Computed values

DFT-r2SCAN run on V2FePt3 [Cmmm] finished: resistivity times mean free path along worst axis = 38.1 ×10⁻¹⁶ Ω m²
DFT-r2SCAN run on tetragonal AsCrPd5 [P4/mmm, tetragonal] finished: resistivity times mean free path along worst axis = 16.7 ×10⁻¹⁶ Ω m²
DFT-r2SCAN run on tetragonal Cu4GaSi3Y2 [P-4m2, tetragonal] finished: resistivity times mean free path along worst axis = 18.3 ×10⁻¹⁶ Ω m²
r2SCAN+rVV10 run on orthorhombic AsBi3Y4 [Cmmm, orthorhombic] finished: resistivity times mean free path along worst axis = 89.5 ×10⁻¹⁶ Ω m²
DFT-r2SCAN run on tetragonal AuPu2Tc [P4/mmm, tetragonal] finished: resistivity times mean free path along worst axis = 18.3 ×10⁻¹⁶ Ω m², spin polarisation of current = -27 %
DFT-r2SCAN run on orthorhombic Pt3RhY4 [Pmm2, orthorhombic] finished: resistivity times mean free path along worst axis = 29.2 ×10⁻¹⁶ Ω m²
DFT-r2SCAN run on orthorhombic PtSSc2 [Cmcm, orthorhombic] finished: resistivity times mean free path along worst axis = 58.4 ×10⁻¹⁶ Ω m²
DFT-r2SCAN run on monoclinic La2PdSi [P21/m, monoclinic] finished: resistivity times mean free path along worst axis = 42.2 ×10⁻¹⁶ Ω m²
DFT-r2SCAN run on tetragonal Au6VZn [P4/mmm, tetragonal] finished: resistivity times mean free path along worst axis = 28.7 ×10⁻¹⁶ Ω m²
r2SCAN+rVV10 run on monoclinic Se4TeV [C2/m, monoclinic] finished: resistivity times mean free path along worst axis = 259 ×10⁻¹⁶ Ω m², spin polarisation of current = 24 %
DFT-r2SCAN run on tetragonal La2PbPd2 [P4/mbm, tetragonal] finished: resistivity times mean free path along worst axis = 21.6 ×10⁻¹⁶ Ω m²
DFT-r2SCAN run on orthorhombic AlCu2Ga2 [Pmmn, orthorhombic] finished: resistivity times mean free path along worst axis = 18.0 ×10⁻¹⁶ Ω m²
DFT-r2SCAN run on Hf4C2TeS [P-6m2] finished: resistivity times mean free path along worst axis = 59.5 ×10⁻¹⁶ Ω m²
DFT-r2SCAN run on monoclinic Co2Ge3 [C2/c, monoclinic] finished: resistivity times mean free path along worst axis = 97.5 ×10⁻¹⁶ Ω m²
DFT-r2SCAN run on orthorhombic AuPd2Ta [Pmmm, orthorhombic] finished: resistivity times mean free path along worst axis = 11.7 ×10⁻¹⁶ Ω m²
DFT-r2SCAN run on Sc3PdSi3 [C2/m] finished: resistivity times mean free path along worst axis = 34.5 ×10⁻¹⁶ Ω m²
DFT-r2SCAN run on orthorhombic Au4Ge2Si2Y3 [Immm, orthorhombic] finished: resistivity times mean free path along worst axis = 68.6 ×10⁻¹⁶ Ω m²
DFT-r2SCAN run on tetragonal FePt4W [P4/mmm, tetragonal] finished: resistivity times mean free path along worst axis = 49.9 ×10⁻¹⁶ Ω m²
DFT-r2SCAN run on tetragonal AgGa7La2 [P-4m2, tetragonal] finished: resistivity times mean free path along worst axis = 92.4 ×10⁻¹⁶ Ω m²
DFT-r2SCAN run on tetragonal NbRh5Ti4 [P4/mmm, tetragonal] finished: resistivity times mean free path along worst axis = 34.4 ×10⁻¹⁶ Ω m²
DFT-r2SCAN run on orthorhombic Al2Mg3 [Cmmm, orthorhombic] finished: resistivity times mean free path along worst axis = 9.04 ×10⁻¹⁶ Ω m²
DFT-r2SCAN run on tetragonal Ru5Ta4Zn [P4/mmm, tetragonal] finished: resistivity times mean free path along worst axis = 143 ×10⁻¹⁶ Ω m², spin polarisation of current = 13 %
DFT-r2SCAN run on orthorhombic CuGaTa [Amm2, orthorhombic] finished: resistivity times mean free path along worst axis = 36.8 ×10⁻¹⁶ Ω m²
DFT-r2SCAN run on rhombohedral Mg6Zn7 [R-3m, rhombohedral] finished: resistivity times mean free path along worst axis = 14.3 ×10⁻¹⁶ Ω m²
DFT-r2SCAN run on tetragonal BIrMgRh2 [P4/mmm, tetragonal] finished: resistivity times mean free path along worst axis = 11.5 ×10⁻¹⁶ Ω m²
DFT-r2SCAN run on Zr2Cu2Ag [P4/mbm] finished: resistivity times mean free path along worst axis = 18.4 ×10⁻¹⁶ Ω m²
DFT-r2SCAN run on orthorhombic AlCoZr [Pnma, orthorhombic] finished: resistivity times mean free path along worst axis = 22.0 ×10⁻¹⁶ Ω m²
DFT-r2SCAN run on monoclinic ordered MgGa0.5Al0.5 [P21/m, monoclinic] finished: resistivity times mean free path along worst axis = 22.9 ×10⁻¹⁶ Ω m²
DFT-r2SCAN run on monoclinic Ni2Sc3Si4 [C2/m, monoclinic] finished: resistivity times mean free path along worst axis = 39.9 ×10⁻¹⁶ Ω m²
DFT-r2SCAN run on tetragonal Cu3Ge4La2Pt [P-4m2, tetragonal] finished: resistivity times mean free path along worst axis = 25.7 ×10⁻¹⁶ Ω m²
DFT-r2SCAN run on tetragonal Ca5Cu2Ga [I4/mcm, tetragonal] finished: resistivity times mean free path along worst axis = 31.7 ×10⁻¹⁶ Ω m²
DFT-r2SCAN run on tetragonal FeGe4La2Pt3 [P-4m2, tetragonal] finished: resistivity times mean free path along worst axis = 79.3 ×10⁻¹⁶ Ω m²